Q: What does r2SCAN+U give for orthorhombic BaSrLaWO$_{6}$ in P222, orthorhombic?
A: The d$_{NN}$(W–O) is 1.93 Å, the d$_{NN}$(La–O) is 2.33 Å, the d$_{NN}$(Sr–O) is 2.54 Å and the d$_{NN}$(Ba–O) is 2.67 Å.

Q: What does r2SCAN with HSE06 band edges give for Ga$_{2}$AsSb (001) contacted by Os (remark: this method failed a lab check: a barrier's change between two contacts on one III–V crystal; this method failed a lab check: a barrier's change between two nitrides or other such compounds on Si or Ge)?
A: The n-type Schottky barrier is 0.04 eV and the p-type Schottky barrier is 0.37 eV.

Q: What does r2SCAN+SOC give for electrons in Cu2HgGeTe3S in Cm (remark: The undoped crystal's own electrons and holes change the coefficient by 10 μV/K or more up to 10¹⁹ per cm³ at 300 K, up to 10¹⁹ at 600 K and up to 10²⁰ at 900 K, and the second set's often at heavier doping and lower temperature too. Those values, of which some even have their sign reversed, hang on the overlap, and on giving electrons and holes the same relaxation time. r2SCAN can close a real gap. HSE06 gives these bands a gap of 0.27 eV)?
A: The thermopower S with 1e+18 carriers/cm³ at 300 K is 5 μV K⁻¹, the thermopower S with 1e+19 carriers/cm³ at 300 K is -6 μV K⁻¹ and the thermopower S with 1e+20 carriers/cm³ at 300 K is -44 μV K⁻¹.

Task: estimate the r²SCAN result for Ca4PdPt in C2/c.
Answer: hyperbolic bandwidth 0.00 eV and avg. Im ε$_{inter}$ for λ from 800 to 2500 nm 38

Task: estimate the r²SCAN result for orthorhombic SrCaPd$_{2}$Sn$_{4}$ in Amm2, orthorhombic.
Answer: shear modulus μ 24.6 GPa, modulus of elasticity in tension 64.7 GPa, Poisson's ratio ν 0.32, ρ 6.97 g/cm3, hydrostatic bulk modulus 55.5 GPa and A^U 1.3

Q: What does r²SCAN give for CoO4Ta in No. 113 (temperature: 300)?
A: The phonon thermal conductivity κ$_{ph}$ in the direction where it is highest, from the Boltzmann equation with r2SCAN at 300 K is 19.00 W/mK, the lattice contribution to the thermal conductivity at 300 K (directional average, single isotope per element, r2SCAN + BTE) is 18.38 W/mK, the four-phonon scattering fraction for heat-carrying modes at 300 K from the Boltzmann transport equation with r2SCAN is 3.2 %, the phonon MFP at 50% of cumulative κ$_{L}$ at 300 K from the Boltzmann transport equation with r2SCAN is 76.1 nm, the aa component of the lattice thermal conductivity tensor at 300 K (BTE with r2SCAN force constants) is 19.00 W/mK and the lattice contribution to the thermal conductivity along b at 300 K (Boltzmann transport, r2SCAN meta-GGA) is 19.00 W/mK.

Q: What does r2SCAN with HSE06 band edges give for interstitial O in cubic Na$_{3}$SbO$_{3}$ in I$\bar{4}$3m, cubic (in the growth environment that most promotes this defect)?
A: The energy of formation for net charge 0 with the electron chemical potential at the VBM is 1.96 eV, the energy of formation for net charge -1 with the electron chemical potential at the VBM is 3.79 eV and the energy of formation for net charge -2 with the electron chemical potential at the VBM is 7.00 eV.

Q: What does r2SCAN+U give for trigonal Mg$_{2}$VO$_{3}$ in P$\bar{3}$m1, trigonal?
A: The d$_{NN}$(Mg–O) is 2.09 Å and the d$_{NN}$(V–O) is 2.17 Å.

Task: estimate the PBEsol result for monoclinic Ba$_{2}$CoN$_{2}$ in C2/m, monoclinic.
Answer: V/N 19.4 Å³/atom

Q: What does r²SCAN give for rhombohedral CuNi$_{6}$S$_{8}$ in R$\bar{3}$, rhombohedral?
A: The theoretical bandgap energy is 0.00 eV.

Task: estimate the r2SCAN+rVV10 result for orthorhombic CsZnO in Immm, orthorhombic.
Answer: convex hull distance ΔE$_{hull}$ 33 meV per atom, cohesive energy 2.99 eV/atom and ρ 4.41 g/cm3

Q: What does r²SCAN give for hexagonal Ni$_{2}$HfSn in P6$_{3}$/mmc, hexagonal?
A: The Ni-site V$_{zz}$ is -2.63 ×10²¹ V/m², the EFG asymmetry (Ni) is 0.00, the Ni NQCC (absolute value) is 10.3 MHz, the position of the highest-frequency peak in the nickel NQR spectrum is 5.15 MHz, the Hf-site V$_{zz}$ is -13.1 ×10²¹ V/m² and the EFG asymmetry (Hf) is 0.00.